DFT results

Task: estimate the PET-OMAD-S (machine-learned potential) result for tetragonal CuAl2 (space group I4/mmm).
Answer: volume of the unit cell (6 atoms) 84.77 Å³

Task: estimate the r2SCAN result for RbK2MoSe4 (space group I-42m).
Answer: unit cell volume (16 atoms) 528.7 Å³ and volume per atom 33.04 Å³

Task: estimate the r2SCAN result for LiLaTa2O7 (space group I-4m2).
Answer: cell volume V (Z = 2) 297.0 Å³ and volume per atom 13.50 Å³

Task: estimate the r2SCAN result for hexagonal CrS (space group P63/mmc).
Answer: conventional cell volume 128.2 Å³, number of atoms in the cell 8 and volume per atom 16.03 Å³

Task: estimate the HSE06 result for orthorhombic GaHg2CsSe4 (space group I222).
Answer: volume of the conventional unit cell (Z = 2) 547.5 Å³ and volume per atom 34.22 Å³

Task: estimate the PBE+D3(BJ) result for tetragonal Cd6S3Se2Te (space group P4/mmm).
Answer: volume of the conventional unit cell (12 atoms) 270.6 Å³

Q: What does r2SCAN+D4 give for trigonal GaGe2Te (space group P-3m1)?
A: The volume of the conventional unit cell (Z = 2) is 212.0 Å³.

Q: What does PBE give for BaTi3O6 (space group P4/mmm)?
A: The volume of the conventional unit cell (10 atoms) is 121.5 Å³ and the volume per atom is 12.15 Å³.